First-principles data

DFT (r2SCAN) run on monoclinic LiLaSiO4 (P2_1/c, #14) finished: total spin moment = 0.00 μB per formula unit
r2SCAN+rVV10 run on orthorhombic CsRb4Li4Mg6H7F14 (Cmmm, #65) finished: net magnetic moment = 0.00 μB/formula unit